Formula & Space group & Functional & Remark & Result \\
\hline
Sc6Ge & #57 & r2SCAN & - & net magnetic moment 0.00 μB/formula unit \\
Ta2Se & #12 & r2SCAN & - & net moment per formula unit 0.00 μB \\
V2GeSiAs2 & #115 & revTPSS & - & magnetic moment per formula unit 0.00 μB \\
Fe5Si & #65 & HSE06 & - & total magnetic moment 14.34 μB/formula unit \\
Ca2ZrRuO6 & I4/m & r2SCAN & another spin order may be lower & net magnetic moment 2.0 μB per formula unit \\
Co2Ni3In & #8 & r2SCAN & the magnetic order is undecided & magnetic moment per formula unit 5.33 μB \\
La5In3O & #140 & r2SCAN & - & total magnetic moment per formula unit 0.00 μB \\
Ag2CoBr4 & I-42m & PBEsol & other calculations of this phase find no net moment & total magnetic moment per formula unit 3.00 μB \\
Li4CuWO6 & #5 & r²SCAN+U & - & magnetic moment 1.00 μB/formula unit \\
SrGa2Al6 & P4/mmm & r²SCAN+rVV10 & - & total spin moment per formula unit 0.00 μB \\
GeSeS & #14 & r2SCAN & - & net magnetic moment 0.00 μB/formula unit \\
Ta6AuSn & Pm-3 & PBE & - & total magnetic moment per formula unit 0.00 μB \\
Sr3Pd2Cu3 & Cmcm & r2SCAN & - & total magnetic moment 0.00 μB/formula unit \\
Cu3Co2Pt4 & #12 & r2SCAN & another spin order may be lower & magnetic moment 5.13 μB/formula unit \\
LiPbF3 & Cmcm & r²SCAN+rVV10 & - & magnetic moment per formula unit 0.00 μB \\
BCl3 (boron trichloride) & #176 & r²SCAN+D4 & - & total magnetic moment per formula unit 0.00 μB \\
Mg3Zr3N & #227 & r2SCAN & - & total magnetic moment per formula unit 1.01 μB \\
Ac2Pu2O7 & Fd-3m & r²SCAN+U & - & net moment 8.00 μB/formula unit \\
Co2Al & #194 & vdW-DF-cx & another spin order may be lower & magnetic moment 1.78 μB per formula unit \\
CsNa2BN2 & #139 & r2SCAN & - & total magnetic moment 0.00 μB per formula unit \\
Zr3NiAl2N & #227 & r2SCAN & - & total spin moment 0.00 μB/formula unit \\
La2NpO6 & C2/m & HSE06 & the magnetic order is undecided & magnetic moment per formula unit 1.00 μB \\
Na2BiSnBr8 & P2/m & r²SCAN+rVV10 & - & total magnetic moment 0.00 μB per formula unit \\
Ti8FeRh3 & #123 & r2SCAN & the magnetic order is undecided & total magnetic moment per formula unit 0.15 μB \\